{"compound": "CsZr2N3", "space_group": "P-3m1, No. 164", "method": "r2SCAN", "conventional cell volume [Å³]": 93.90, "number of atoms in the cell": 6}
{"compound": "SrSiS3", "space_group": "Pm-3m, No. 221", "method": "PBEsol", "conventional cell volume (Z = 1) [Å³]": 98.57}
{"compound": "Li2Th(AsO4)2", "space_group": "P21/c", "method": "r2SCAN", "unit cell volume [Å³]": 677.0, "number of formula units Z": 4}
{"compound": "GaAl7Sb8", "space_group": "P3m1, No. 156", "method": "PET-OMAD-S (machine-learned potential)", "unit cell volume (16 atoms) [Å³]": 464.7}
{"compound": "MgY2O4", "space_group": "Cmcm, No. 63", "method": "MACE-MPA-0 (machine-learned potential)", "unit cell volume (Z = 4) [Å³]": 377.9}
{"compound": "Hf3NbC2N2", "space_group": "P4/mmm, No. 123", "method": "r2SCAN+SOC", "cell volume (Z = 1) [Å³]": 93.90}
{"compound": "HgPbCl6", "space_group": "R-3, No. 148", "method": "r2SCAN+D3(BJ)", "volume of the unit cell (hexagonal axes) [Å³]": 623.5, "number of formula units Z": 3}
{"compound": "CsBaI3", "space_group": "Pnma, No. 62", "method": "PET-OMat-S (machine-learned potential)", "unit cell volume [Å³]": 1054, "number of atoms in the cell": 20}
{"compound": "KMg2Cd2Bi3", "space_group": "R-3m, No. 166", "method": "r2SCAN", "cell volume (hexagonal axes, Z = 3) [Å³]": 781.4}
{"compound": "Fr3SbTe3", "space_group": "Pnma", "method": "r2SCAN+D4", "cell volume [Å³]": 1477, "number of atoms in the cell": 28}
{"compound": "Ge2SbAsTe5", "space_group": "P3m1", "method": "rev-vdW-DF2", "cell volume V [Å³]": 259.0, "number of atoms in the cell": 9}
{"compound": "CaNi4S2O6", "space_group": "P-3m1, No. 164", "method": "PBEsol", "remark": "doubtful", "unit cell volume (13 atoms) [Å³]": 157.9}
{"compound": "HfTa2C2Si", "space_group": "P3m1, No. 156", "method": "PET-OMat-S (machine-learned potential)", "cell volume V [Å³]": 81.79, "number of formula units Z": 1}
{"compound": "Pb2CdI6", "space_group": "P3m1, No. 156", "method": "rev-vdW-DF2", "conventional cell volume [Å³]": 360.1, "number of atoms in the cell": 9}
{"compound": "γ-iron oxyhydroxide", "space_group": "Cmcm, No. 63", "method": "r2SCAN+U+rVV10", "volume of the conventional unit cell (Z = 4) [Å³]": 139.5, "volume per atom [Å³]": 8.720}
{"compound": "Ti2RhAl3", "space_group": "P3m1, No. 156", "method": "PET-OMat-S (machine-learned potential)", "cell volume (Z = 1) [Å³]": 96.68, "volume per atom [Å³]": 16.11}
{"compound": "GaP (gallium phosphide)", "space_group": "R-3m, No. 166", "method": "PBE", "conventional cell volume (hexagonal axes) [Å³]": 251.9, "number of atoms in the cell": 12}
{"compound": "Sr2MgH6", "space_group": "P-3m1, No. 164", "method": "PBEsol", "unit cell volume (9 atoms) [Å³]": 105.2}
{"compound": "TaNbVCN2", "space_group": "Pm, No. 6", "method": "PET-OMat-S (machine-learned potential)", "unit cell volume (12 atoms) [Å³]": 132.9}
{"compound": "NaIrS2", "space_group": "R-3m", "method": "r2SCAN", "conventional cell volume (hexagonal axes, Z = 3) [Å³]": 213.1}
{"compound": "Sc3InAlN5", "space_group": "R3m, No. 160", "method": "r2SCAN", "volume of the conventional unit cell (hexagonal axes, 30 atoms) [Å³]": 330.3}
{"compound": "CuYS2", "space_group": "I-42d", "method": "PET-MAD-S 1.6 (machine-learned potential)", "cell volume (Z = 4) [Å³]": 369.0}
{"compound": "Cu4WO5", "space_group": "I-4, No. 82", "method": "r2SCAN", "volume of the conventional unit cell (20 atoms) [Å³]": 282.6}
{"compound": "LuRhSn", "space_group": "P-62m, No. 189", "method": "r2SCAN+rVV10", "cell volume [Å³]": 177.9, "number of formula units Z": 3}